DFT results

Q: What does r²SCAN+rVV10 give for Rb2ReCl4F2 [C2/m]?
A: The magnetic moment per formula unit is 0.00 μB.

Task: estimate the r2SCAN meta-GGA result for Mn2Ga6P [P21212].
Answer: magnetic moment per formula unit 0.00 μB

Task: estimate the r2SCAN meta-GGA result for Ba2Ir2Ge [Immm].
Answer: magnetic moment per formula unit 0.00 μB

Q: What does r2SCAN meta-GGA give for chalcopyrite ZnSiP2 [I-42d]?
A: The magnetic moment per formula unit is 0.00 μB.

Task: estimate the r2SCAN meta-GGA result for W2Ti3C5 [P-6m2] (remark: another spin order may be lower).
Answer: magnetic moment per formula unit 0.66 μB

Q: What does r²SCAN+rVV10 give for Li2CdCl4 [Imma]?
A: The magnetic moment per formula unit is 0.00 μB.

Task: estimate the r²SCAN+rVV10 result for TlAc2CuSe4 [Cmcm].
Answer: magnetic moment per formula unit 0.00 μB

Q: What does WC give for Bi2RuAlO6 [R-3] (remark: another spin order may be lower)?
A: The magnetic moment per formula unit is 1.0 μB.

Task: estimate the r2SCAN meta-GGA result for Ga2SiSe4 [I222].
Answer: magnetic moment per formula unit 0.00 μB

Q: What does r2SCAN meta-GGA give for ZrSi2-type HfSi2?
A: The magnetic moment per formula unit is 0.00 μB.

Task: estimate the r2SCAN meta-GGA result for Mg2CdZn2Te5 [I-4m2].
Answer: magnetic moment per formula unit 0.00 μB

Q: What does HSE06 hybrid DFT give for GaAl7Ge8O28 [P1]?
A: The magnetic moment per formula unit is 0.00 μB.

Q: What does r2SCAN meta-GGA give for Li4NiFe3O8 [C2]?
A: The magnetic moment per formula unit is 0.00 μB.

Q: What does DFT (PBEsol) give for VNbO4 [P21/m] (remark: another spin order may be lower)?
A: The magnetic moment per formula unit is 1.96 μB.

Q: What does r2SCAN meta-GGA give for Ti14Nb5O4N17 [P3m1] (remark: the magnetic order is undecided)?
A: The magnetic moment per formula unit is 1.40 μB.

Q: What does r2SCAN meta-GGA give for MgTiAuIn [P4mm]?
A: The magnetic moment per formula unit is 0.00 μB.

Task: estimate the r2SCAN meta-GGA result for Fe3Co2Al [P4/mmm].
Answer: magnetic moment per formula unit 11.27 μB

Q: What does r²SCAN+rVV10 give for GeSe3 [Pna21]?
A: The magnetic moment per formula unit is 0.00 μB.

Q: What does r²SCAN+rVV10 give for Fe6ZrGe4 [R-3m] (remark: not the ground state)?
A: The magnetic moment per formula unit is 16.19 μB.

Task: estimate the DFT (PBE) result for CuGaO2 [P3m1].
Answer: magnetic moment per formula unit 0.19 μB

Task: estimate the r2SCAN meta-GGA result for Gd4O5 [P42mc].
Answer: magnetic moment per formula unit 0.00 μB

Task: estimate the r2SCAN meta-GGA result for Sr4GeP4 [P-43n].
Answer: magnetic moment per formula unit 0.00 μB

Q: What does DFT (PBE) give for NiCO3 [R-3c] (remark: in its own antiferromagnetic order)?
A: The magnetic moment per formula unit is 0.00 μB.

Task: estimate the r²SCAN+U result for Li2MnCrO4 [C2/m].
Answer: magnetic moment per formula unit 0.00 μB